First-principles data

When CaAl2O4 (calcium monoaluminate) (P2_1/m, No. 11) is calculated with DFT-r2SCAN, the Al 3p orbital occupancy per atom is 0.7, the mean energy of the filled aluminum 3p states measured from the valence band edge is -3.57 eV, the O 2p orbital occupancy per atom is 5.2 and the mean energy of the filled oxygen 2p states measured from the valence band edge is -2.24 eV. We ran DFT-PBEsol on ordered Mg0.5Hg0.5S0.75Se0.25 (R3m, No. 160) and found that its computed minimum direct band gap is 0.223 eV. When Ti3N4 (trititanium tetranitride) (Pnma, No. 62) is calculated with DFT-PBEsol, the isotropic shear modulus μ (Hill approximation) is 72.00 GPa, the Young's modulus (Voigt–Reuss–Hill average) is 196.1 GPa, the polycrystalline Poisson's ratio ν (Hill average) is 0.362, the polycrystalline P-wave velocity is 8.271 km/s, the transverse elastic wave velocity in the polycrystal is 3.852 km/s and the Debye temperature (elastic) is 604.3 K. We ran r²SCAN+D3(BJ) on an isolated sheet of ScSeCl (Pmmn, No. 59) (3-layer stack) and found that its cleaving energy is 0.27 J/m2. We ran DFT-r2SCAN on Pd3(AsO4)2 (P-1) and found that its electron density-of-states effective mass is 5.4 mₑ, its conduction band effective density of states N_c at 300 K is 3.1e+20 per cm³, its energy offset of the second conduction band from the first is 0.41 eV, its m_h* is 5.9 mₑ, its hole DOS effective mass is 8.4 mₑ and its N_V (300 K) is 6.1e+20 per cm³. When a Ga monovacancy in 2H-gallium monosulfide is calculated with r²SCAN+rVV10 with HSE06 band edges (remark: further charges may be stable), the no. of unpaired e⁻ (charge 0) is 1, the no. of unpaired e⁻ (charge -1) is 0.00 and the no. of unpaired e⁻ (charge -3) is 0.00. When N incorporated on the Se sublattice in TeSe5 (C2, No. 5) (4c site (0.11, 0.61, 0.34)) is calculated with r²SCAN+rVV10 with HSE06 band edges, the zero-phonon line for electron capture in charge state 0 is 0.93 eV, the relaxation energy E_rel (electron capture, initial charge 0) is 0.36 eV, the mean phonon energy of the q → q − 1 electron-capture transition with q = 0 is 33 meV, the Huang–Rhys factor S (lower bound, electron capture, q = 0) is 11.0, the configuration-coordinate crossing-point barrier for electron capture by the 0 charge state is 0.22 eV and the vertical emission energy for radiative electron capture by the 0 state is 0.57 eV. When CoNb3(PO4)6 (P1) is calculated with r²SCAN+U, the shear modulus G is 33.0 GPa, the elastic modulus (E) is 84.9 GPa, the Poisson coefficient is 0.29, the D_calc is 3.16 g/cc, the bulk modulus of elasticity is 63.1 GPa and the elastic anisotropy index Aᵁ is 1.4.